{"formula": "Cd2OSe(101) slab", "sg": "I-42d", "case": "top layer half a layer of Cd, then Se", "xc": "r2SCAN", "surface energy per unit area [J m-2]": 0.54}
{"formula": "Si16BC14N(100) slab", "sg": "P1", "xc": "r2SCAN", "remark": "may be polar", "surface energy per unit area [J m-2]": 3.02}
{"formula": "PrSnGe(150) slab", "sg": "Cmcm", "xc": "r2SCAN+rVV10", "surface energy per unit area [J m-2]": 0.90}
{"formula": "MgTe (magnesium telluride)", "sg": "F-43m", "case": "(110) facet", "xc": "r2SCAN", "surface energy per unit area [J m-2]": 0.38}
{"formula": "MnBe2(10-10) slab", "sg": "P6_3/mmc", "case": "top layer half a layer of Be, then 2 Be and Mn2Be", "xc": "r2SCAN", "surface energy per unit area [J m-2]": 2.75}
{"formula": "LuTaP2(10-11) slab", "sg": "P6_3/mmc", "xc": "r2SCAN", "surface energy per unit area [J m-2]": 1.50}
{"formula": "TiSi39C40", "sg": "Pm", "case": "(10-1) surface", "xc": "r2SCAN", "remark": "may be polar", "surface energy per unit area [J m-2]": 3.34}
{"formula": "ZnBeSiO4(100) slab", "sg": "I-4", "xc": "r2SCAN", "surface energy per unit area [J m-2]": 1.49}
{"formula": "Sr3SbP", "sg": "Pnma", "case": "(001) surface, ending in 2 Sr over Sr", "xc": "r2SCAN+rVV10", "surface energy per unit area [J m-2]": 0.71}
{"formula": "wurtz-stannite AgCd2GaS4(110) slab", "case": "top layer Ag, then S", "xc": "r2SCAN", "surface energy per unit area [J m-2]": 0.36}
{"formula": "Pb2ScOsO6(100) slab", "sg": "C2/m", "xc": "r2SCAN", "surface energy per unit area [J m-2]": 0.94}
{"formula": "Ag2HgSiTeS3(001) slab", "sg": "Cm", "xc": "r2SCAN+rVV10", "remark": "may be polar", "surface energy per unit area [J m-2]": 0.92}
{"formula": "InNbO3", "sg": "Fd-3m", "case": "(111) surface", "xc": "r2SCAN", "surface energy per unit area [J m-2]": 0.78}
{"formula": "Sr2CaAg2Al7(10-11) slab", "sg": "R-3m", "case": "top layer half a layer of Ca, then Al", "xc": "r2SCAN", "surface energy per unit area [J m-2]": 0.84}
{"formula": "Ti3AlO(131) slab", "sg": "Cmcm", "xc": "r2SCAN", "surface energy per unit area [J m-2]": 2.02}
{"formula": "rock-salt GaTe", "sg": "Fm-3m", "case": "(100) surface, ending in GaTe over GaTe", "xc": "r2SCAN", "surface energy per unit area [J m-2]": 0.23}
{"formula": "ordered Hf1.5Zr0.5C(10-17) slab", "sg": "R-3m", "xc": "r2SCAN", "surface energy per unit area [J m-2]": 2.44}
{"formula": "PbSnTe2(11-20) slab", "sg": "R3m", "case": "6.6 Å film", "xc": "MS2", "remark": "doubtful: it includes the strain energy of another functional's geometry", "surface energy per unit area [J m-2]": 0.32}
{"formula": "Mg4Pt3Au(001) slab", "sg": "P4/mmm", "case": "top layer half a layer of Au, then Mg", "xc": "r2SCAN", "surface energy per unit area [J m-2]": 1.19}
{"formula": "TiPd2(101) slab", "sg": "I4/mmm", "case": "top layer Pd, then Ti", "xc": "r2SCAN", "surface energy per unit area [J m-2]": 2.01}
{"formula": "TaFePd6(100) slab", "sg": "P4/mmm", "xc": "r2SCAN", "surface energy per unit area [J m-2]": 1.92}
{"formula": "TiMoC2(001) slab", "sg": "I4_1/amd", "xc": "PBEsol", "surface energy per unit area [J m-2]": 1.46}
{"formula": "ScGe2 (scandium digermanide)", "sg": "Cmcm", "case": "(001) facet, top layer half a layer of ScGe2, then ScGe2", "xc": "r2SCAN", "surface energy per unit area [J m-2]": 1.23}
{"formula": "Sc2ZrO(130) slab", "sg": "Cmmm", "xc": "r2SCAN", "surface energy per unit area [J m-2]": 1.54}
{"formula": "Pb6S5Te(110) slab", "sg": "P2/m", "case": "7.3 Å film", "xc": "MACE-MPA-0 (machine-learned potential)", "surface energy per unit area [J m-2]": 0.25}
{"formula": "Bi2Se2S(0001) slab", "sg": "R-3m", "xc": "r2SCAN+rVV10", "surface energy per unit area [J m-2]": 0.15}
{"formula": "Ba6PtS5(010) slab", "sg": "C2/m", "case": "20.1 Å film", "xc": "r2SCAN", "surface energy per unit area [J m-2]": 0.74}
{"formula": "Mg2CdSe3(310) slab", "sg": "Cmc2_1", "xc": "r2SCAN", "surface energy per unit area [J m-2]": 0.44}
{"formula": "PdO2 (palladium dioxide)", "sg": "Pnnm", "case": "(110) facet, top layer O, then O and 2 Pd", "xc": "r2SCAN", "surface energy per unit area [J m-2]": 1.23}
{"formula": "Sr2RhF8(010) slab", "sg": "C2/m", "case": "top layer 2 F, then Sr2RhF4", "xc": "r2SCAN", "surface energy per unit area [J m-2]": 0.28}
{"formula": "C2F4 (tetrafluoroethylene)", "sg": "P2_1/c", "case": "(10-1) facet", "xc": "r2SCAN+rVV10", "surface energy per unit area [J m-2]": 0.13}
{"formula": "CaMgPd(112) slab", "sg": "Pnma", "xc": "r2SCAN+rVV10", "surface energy per unit area [J m-2]": 0.97}